r²SCAN run on Ti6RhPd5 (Immm) finished: energy above hull = 27 meV/atom, cohesive energy = 5.08 eV/atom, states at Fermi level = 0.79 per eV per atom, unenhanced Sommerfeld coefficient = 22.3 mJ/(mol K²), density = 8.33 g/cm³
r²SCAN run on Ag2Zn2Al (C2/c) finished: energy above hull = 13 meV/atom, cohesive energy = 2.49 eV/atom, states at Fermi level = 0.22 per eV per atom, unenhanced Sommerfeld coefficient = 2.55 mJ/(mol K²), density = 7.97 g/cm³
r²SCAN run on La11Ir4In9 (Cmmm) finished: energy above hull = 0.0 meV/atom, cohesive energy = 4.64 eV/atom, states at Fermi level = 0.67 per eV per atom, unenhanced Sommerfeld coefficient = 37.9 mJ/(mol K²), density = 8.25 g/cm³, formation energy with spin-orbit coupling = -0.742 eV/atom
r²SCAN run on Hf4VN4 (I4/m) finished: energy above hull = 114 meV/atom, cohesive energy = 7.10 eV/atom, states at Fermi level = 0.30 per eV per atom, unenhanced Sommerfeld coefficient = 6.30 mJ/(mol K²), density = 12.34 g/cm³, formation energy with spin-orbit coupling = -1.618 eV/atom
r²SCAN run on CuNiTe (F-43m) finished: energy above hull = 63 meV/atom, cohesive energy = 3.67 eV/atom, states at Fermi level = 0.51 per eV per atom, unenhanced Sommerfeld coefficient = 3.57 mJ/(mol K²), density = 8.39 g/cm³, formation energy with spin-orbit coupling = -0.059 eV/atom
r2SCAN+rVV10 run on Zr6RuCl15 (Im-3m) finished: energy above hull = 0.0 meV/atom, cohesive energy = 4.83 eV/atom, states at Fermi level = 0.41 per eV per atom, unenhanced Sommerfeld coefficient = 21.1 mJ/(mol K²), density = 3.61 g/cm³
r²SCAN run on TiFeCo2Ir2Al2 (P-4m2) finished: energy above hull = 38 meV/atom, cohesive energy = 5.76 eV/atom, states at Fermi level = 0.19 per eV per atom, unenhanced Sommerfeld coefficient = 3.60 mJ/(mol K²), density = 10.48 g/cm³, formation energy with spin-orbit coupling = -0.717 eV/atom
r²SCAN run on LaMg8Al4 (I4/mmm) finished: energy above hull = 28 meV/atom, cohesive energy = 2.58 eV/atom, states at Fermi level = 0.38 per eV per atom, unenhanced Sommerfeld coefficient = 11.8 mJ/(mol K²), density = 2.62 g/cm³
r²SCAN run on Nb4Sn3 (I4/mmm) finished: energy above hull = 42 meV/atom, cohesive energy = 5.22 eV/atom, states at Fermi level = 0.67 per eV per atom, unenhanced Sommerfeld coefficient = 10.99 mJ/(mol K²), density = 8.80 g/cm³, formation energy with spin-orbit coupling = -0.146 eV/atom
r²SCAN run on Zr2Ni2IrPtAl2 (P-4m2) finished: energy above hull = 67 meV/atom, cohesive energy = 5.91 eV/atom, states at Fermi level = 0.35 per eV per atom, unenhanced Sommerfeld coefficient = 6.64 mJ/(mol K²), density = 10.02 g/cm³, formation energy with spin-orbit coupling = -0.817 eV/atom
r²SCAN run on MgAg2ZnGa (P3m1) finished: energy above hull = 69 meV/atom, cohesive energy = 2.40 eV/atom, states at Fermi level = 0.25 per eV per atom, unenhanced Sommerfeld coefficient = 2.90 mJ/(mol K²), density = 6.80 g/cm³
r²SCAN run on Ti4NiGaN2 (P-6m2) finished: energy above hull = 102 meV/atom, cohesive energy = 5.67 eV/atom, states at Fermi level = 0.62 per eV per atom, unenhanced Sommerfeld coefficient = 11.60 mJ/(mol K²), density = 5.85 g/cm³
r²SCAN run on SrAuGa (P-6m2) finished: energy above hull = 11 meV/atom, cohesive energy = 3.40 eV/atom, states at Fermi level = 0.53 per eV per atom, unenhanced Sommerfeld coefficient = 3.72 mJ/(mol K²), density = 7.82 g/cm³, formation energy with spin-orbit coupling = -0.729 eV/atom
r²SCAN run on MgNi6Ge6 (P6/mmm) finished: energy above hull = 74 meV/atom, cohesive energy = 4.28 eV/atom, states at Fermi level = 0.54 per eV per atom, unenhanced Sommerfeld coefficient = 16.6 mJ/(mol K²), density = 7.86 g/cm³
r²SCAN run on La2PtCu3Sn4 (P-4m2) finished: energy above hull = 32 meV/atom, cohesive energy = 4.43 eV/atom, states at Fermi level = 0.41 per eV per atom, unenhanced Sommerfeld coefficient = 9.6 mJ/(mol K²), density = 8.65 g/cm³, formation energy with spin-orbit coupling = -0.597 eV/atom
r²SCAN run on Sr2CoRu3Si4 (P-4m2) finished: energy above hull = 34 meV/atom, cohesive energy = 5.24 eV/atom, states at Fermi level = 0.56 per eV per atom, unenhanced Sommerfeld coefficient = 13.2 mJ/(mol K²), density = 6.03 g/cm³
r²SCAN run on Y3AuC2 (P63/mmc) finished: energy above hull = 72 meV/atom, cohesive energy = 5.72 eV/atom, states at Fermi level = 0.08 per eV per atom, unenhanced Sommerfeld coefficient = 1.08 mJ/(mol K²), density = 6.96 g/cm³, formation energy with spin-orbit coupling = -0.542 eV/atom
r²SCAN run on Ba2Mg5In5 (Pmmm) finished: energy above hull = 91 meV/atom, cohesive energy = 2.35 eV/atom, states at Fermi level = 0.42 per eV per atom, unenhanced Sommerfeld coefficient = 11.9 mJ/(mol K²), density = 4.69 g/cm³
r²SCAN run on Y2Rh3Ge5 (Ibam) finished: energy above hull = 0.0 meV/atom, cohesive energy = 5.23 eV/atom, states at Fermi level = 0.46 per eV per atom, unenhanced Sommerfeld coefficient = 10.8 mJ/(mol K²), density = 7.96 g/cm³
r²SCAN run on NiAs-type TiAs finished: energy above hull = 7 meV/atom, cohesive energy = 4.83 eV/atom, states at Fermi level = 0.80 per eV per atom, unenhanced Sommerfeld coefficient = 3.76 mJ/(mol K²), density = 5.78 g/cm³
r²SCAN run on SrPdIn5 (P4/mmm) finished: energy above hull = 43 meV/atom, cohesive energy = 3.01 eV/atom, states at Fermi level = 0.37 per eV per atom, unenhanced Sommerfeld coefficient = 6.16 mJ/(mol K²), density = 7.29 g/cm³
r²SCAN run on HfTiMn (Imma) finished: energy above hull = 33 meV/atom, cohesive energy = 4.83 eV/atom, states at Fermi level = 1.00 per eV per atom, unenhanced Sommerfeld coefficient = 7.05 mJ/(mol K²), density = 8.84 g/cm³, formation energy with spin-orbit coupling = -0.074 eV/atom
r2SCAN+rVV10 run on NiVTe2 (Pmna) finished: energy above hull = 13 meV/atom, cohesive energy = 4.12 eV/atom, states at Fermi level = 0.20 per eV per atom, unenhanced Sommerfeld coefficient = 1.92 mJ/(mol K²), density = 6.92 g/cm³, formation energy with spin-orbit coupling = -0.401 eV/atom
r²SCAN run on LiTlTeS3 (Cmcm) finished: energy above hull = 73 meV/atom, cohesive energy = 2.93 eV/atom, states at Fermi level = 0.09 per eV per atom, unenhanced Sommerfeld coefficient = 1.20 mJ/(mol K²), density = 5.18 g/cm³, formation energy with spin-orbit coupling = -0.436 eV/atom